{"compound": "ordered LiTlS0.5Te1.5", "space_group": "C2", "method": "MACE-MPA-0+D3(BJ) (machine-learned potential)", "unit cell volume [Å³]": 474.6, "number of atoms in the cell": 16}
{"compound": "Nb2NiSb", "space_group": "P21/m", "method": "r²SCAN", "unit cell volume (8 atoms) [Å³]": 138.4}